First-principles data

r2SCAN meta-GGA predicts that Cr4AlB6 [Cmmm] has a G of 193 GPa and a modulus of elasticity in tension of 453 GPa.
r2SCAN+U gives orthorhombic Ra$_{2}$MnO$_{3}$ [Pnma, No. 62] a G of 32 GPa and a modulus of elasticity in tension of 83 GPa.
r2SCAN meta-GGA gives tetragonal Ti$_{2}$Fe$_{2}$Co$_{2}$GaAl [P$\bar{4}$m2, No. 115] a G of 144 GPa, a modulus of elasticity in tension of 351 GPa, a Poisson's ratio of 0.22, a mass density of 7.34 g/cm3, a B of 210 GPa and an A^U of 0.01.
r2SCAN+rVV10 predicts that orthorhombic BaMg$_{2}$S$_{3}$ [Cmcm, No. 63] has a G of 29 GPa and a modulus of elasticity in tension of 74 GPa.
r2SCAN meta-GGA gives YZrAu4 [P4/mmm] a G of 48.1 GPa, a modulus of elasticity in tension of 129 GPa, a Poisson's ratio of 0.34, a mass density of 13.6 g/cm3, a B of 133 GPa and an A^U of 1.3.
r2SCAN meta-GGA gives CuAu-type LiBi a G of 10.6 GPa, a modulus of elasticity in tension of 29.1 GPa, a Poisson's ratio of 0.37, a mass density of 7.50 g/cm3, a B of 36.1 GPa and an A^U of 2.9. Experiment gives LiBi (P4/mmm) a density of 7.43 g/cm³ (tetragonal, X-ray).
r2SCAN meta-GGA predicts that KV2I6 [P-31m] has a G of 7 GPa and a modulus of elasticity in tension of 17 GPa.
r2SCAN meta-GGA predicts that monoclinic Sr$_{3}$In$_{2}$Ga$_{4}$ [C2/m, No. 12] has a G of 30.3 GPa, a modulus of elasticity in tension of 73.4 GPa, a Poisson's ratio of 0.21, a mass density of 5.07 g/cm3, a B of 40.6 GPa and an A^U of 0.41.
r2SCAN meta-GGA gives tetragonal CuMnFeTe$_{4}$ [P4$_{1}$22, No. 91] a G of 18.7 GPa, a modulus of elasticity in tension of 50.4 GPa, a Poisson's ratio of 0.35, a mass density of 6.51 g/cm3, a B of 56.2 GPa and an A^U of 0.07.
r2SCAN meta-GGA gives orthorhombic ordered CrAs$_{0.75}$P$_{0.25}$ [Pmm2, No. 25] a G of 62.0 GPa, a modulus of elasticity in tension of 156 GPa, a Poisson's ratio of 0.25, a mass density of 5.94 g/cm3, a B of 106 GPa and an A^U of 1.1.
r2SCAN meta-GGA gives layered perovskite K$_{2}$MgF$_{4}$ a G of 28.4 GPa, a modulus of elasticity in tension of 72.3 GPa, a Poisson's ratio of 0.27, a mass density of 2.88 g/cm3, a B of 53.5 GPa and an A^U of 0.57. Experimentally, it has a density of 2.88 g/cm³ (pycnometry).
r2SCAN+rVV10 predicts that SnSb2Te3 [P-3m1] has a G of 8.5 GPa, a modulus of elasticity in tension of 23.6 GPa, a Poisson's ratio of 0.39, a mass density of 6.47 g/cm3, a B of 33.0 GPa and an A^U of 2.1.